Computed values

- NbSnSi4Ge6 [C222]: GFN1-xTB (tight binding) cell volume (Z = 2) 558.5 Å³, volume per atom 23.27 Å³
- beta-Al$_{2}$O$_{5}$Ti: HSE conventional cell volume 323.2 Å³, number of atoms in the cell 32, volume per atom 10.10 Å³
- Re-Fe-Al compound ReFe$_{2}$Al [F$\bar{4}$3m, cubic]: SCAN (remark: doubtful) volume of the conventional unit cell 199.7 Å³, number of formula units Z 4
- ordered In$_{0.8}$Al$_{0.2}$P$_{0.8}$Sb$_{0.2}$ [I$\bar{4}$, tetragonal]: PBE+D3(BJ) cell volume (20 atoms) 517.2 Å³, volume per atom 25.86 Å³
- C5H10Cl2CuN4 [P-1]: r2SCAN+rVV10 unit cell volume 470.8 Å³, number of atoms in the cell 44
- YTiAs$_{2}$ (yttrium titanium arsenide) [R$\bar{3}$m, rhombohedral]: r²SCAN cell volume V (hexagonal axes, Z = 3) 248.3 Å³, volume per atom 20.69 Å³
- Ca-Pd-Mg compound CaPdMg$_{6}$ [P4/mmm, tetragonal]: GGA-PBEsol volume of the conventional unit cell (Z = 1) 199.7 Å³
- Ca-Zn-Bi compound Ca$_{2}$Zn$_{2}$Bi$_{3}$ [C2/m, monoclinic]: r2SCAN+rVV10 unit-cell volume 774.2 Å³, number of formula units Z 4, volume per atom 27.65 Å³
- AlInBi4Se8 [P2/m]: GGA-PBEsol (remark: doubtful: it relaxed to a cell whose proportions differ from the given one's by over 8%) unit cell volume 363.0 Å³, number of formula units Z 1
- CaCd2Sb2 [P-3m1]: r²SCAN volume of the unit cell (5 atoms) 144.7 Å³
- CuTiGe (copper titanium germanide) [I4/mmm, tetragonal]: SevenNet-0 (machine-learned potential) volume of the unit cell (12 atoms) 179.5 Å³
- Zr$_{2}$Si (zirconium silicide) [R$\bar{3}$m, rhombohedral]: rev-vdW-DF2 unit-cell volume (hexagonal axes) 193.4 Å³, number of formula units Z 3, volume per atom 21.49 Å³
- α-SnSe [Pnma]: r2SCAN+rVV10 unit cell volume 217.3 Å³, number of atoms in the cell 8, volume per atom 27.16 Å³
- SnPb$_{8}$Si (tin lead silicide) [Cm, monoclinic]: r²SCAN volume of the unit cell 773.9 Å³, number of formula units Z 2
- KTaSe$_{2}$ (potassium tantalum selenide) [P6$_{3}$/mmc, hexagonal]: DFT-LDA unit cell volume 170.2 Å³, number of atoms in the cell 8, volume per atom 21.28 Å³
- hcp Au: GGA-PBE unit cell volume 36.04 Å³, number of atoms in the cell 2, volume per atom 18.02 Å³
- AuAlSe$_{2}$ (gold aluminum selenide) [I$\bar{4}$2d, tetragonal]: PET-MAD-S 1.6 (machine-learned potential) volume of the unit cell 385.6 Å³, number of atoms in the cell 16, volume per atom 24.10 Å³
- GeSe$_{3}$ [Pbcm, orthorhombic]: HSE06+D3 cell volume (16 atoms) 426.7 Å³
- C26H16O2 [P21/c]: r2SCAN+D3(BJ)-ATM cell volume V (Z = 2) 854.7 Å³
- Ca$_{3}$O$_{12}$Si$_{3}$V$_{2}$ garnet: r2SCAN+U volume of the conventional unit cell 1760 Å³, number of atoms in the cell 160
- NiO [P42/mmc]: HSE volume of the conventional unit cell 38.77 Å³, number of formula units Z 2
- LiTlO$_{2}$ (lithium thallium oxide) [I4$_{1}$/amd, tetragonal]: r²SCAN cell volume V 191.0 Å³, number of atoms in the cell 16
- Ca-Zn-Al compound CaZn$_{2}$Al$_{2}$ [I4/mmm, tetragonal]: r²SCAN volume of the conventional unit cell 189.9 Å³, number of atoms in the cell 10
- fluorite-type Cl$_{2}$Sr: PBE+D3 cell volume V 341.8 Å³, number of formula units Z 4
- AlTiBi2O6 [P4/mmm, #123]: GGA-PBE unit cell volume (10 atoms) 117.9 Å³, volume per atom 11.79 Å³
- Cd6SSe5 [P3m1]: Stillinger-Weber (force field) cell volume V 326.3 Å³, number of formula units Z 1
- AlLiO$_{20}$Pd$_{4}$Zn$_{14}$ [P$\bar{4}$2m, tetragonal]: r²SCAN unit-cell volume 471.6 Å³, number of formula units Z 1
- Mg-Zn compound Mg$_{2}$Zn [Fm$\bar{3}$m, cubic]: PET-MAD-S 1.6 (machine-learned potential) cell volume V 266.1 Å³, number of formula units Z 4, volume per atom 22.18 Å³
- YHfAl [P4/nmm]: r²SCAN unit cell volume (Z = 2) 147.5 Å³
- B$_{3}$O$_{6}$Y [I$\bar{4}$2d, tetragonal]: r2SCAN+rVV10 cell volume V (Z = 4) 380.4 Å³, volume per atom 9.510 Å³
- BaRh$_{2}$P$_{2}$ (barium rhodium phosphide) [C2/c, monoclinic]: r²SCAN volume of the unit cell 397.8 Å³, number of formula units Z 4, volume per atom 19.89 Å³
- ZnSnO2 [P4mm]: PBE+D3(BJ) unit cell volume (4 atoms) 67.08 Å³